Calculated properties

CrPd8Au2 (C2/m, No. 12) by r2SCAN -> volume 15 Å³/atom
ordered Ba0.5Sr0.5O (P-6m2, No. 187), m/n superlattice, m = 1, n = 1 by PBEsol -> volume 18 Å³/atom
BiCmTe3 (R3m, No. 160) by r2SCAN+rVV10 -> volume 35 Å³/atom
CuAlSnS4 (Imma, No. 74) by r2SCAN -> volume 19 Å³/atom